Computed values

InAlAs (In fraction 0.125)/AlP interface (substrate: GaAs(001))
functional: HSE06 + SOC
conduction band lineup (AlP measured from In0.125Al0.875As): -0.467 eV
valence band lineup (In0.125Al0.875As measured from AlP): 0.484 eV
calculated E_g(In0.125Al0.875As): 1.869 eV
calculated E_g(AlP): 1.886 eV